DFT results

Formula  Symmetry  Functional  Density ρ [g/cm^3]  Energy above the lowest-energy combination of other phases [meV atom⁻¹]
C10S4Cl4  P-1  r²SCAN+D4  2.07  188